DFT results

Within r²SCAN, Zr3Au intermetallic (P4/mmm, #123) (remark: doubtful) is found to have a ⟨vF⟩ of 2.912 10⁵ m/s.
Within GGA-PBEsol, AuCu2Zn intermetallic (Pmmm, #47) is found to have a ⟨vF⟩ of 9.818 10⁵ m/s, a Hill shear modulus of 38.55 GPa, a Young's modulus (Voigt–Reuss–Hill average) of 106.7 GPa, a direction-averaged ωp of 8.069 eV, a ρ0λ averaged over transport directions of 8.474 10⁻¹⁶ Ω m² and a νH of 0.384.
ZnPt intermetallic (Pm-3m, #221) was studied in optB88-vdW (remark: doubtful), where its ⟨vF⟩ equals 5.521 10⁵ m/s.
Within WC, HfPd intermetallic (P4/nmm, #129) (remark: doubtful) is found to have a ⟨vF⟩ of 2.573 10⁵ m/s.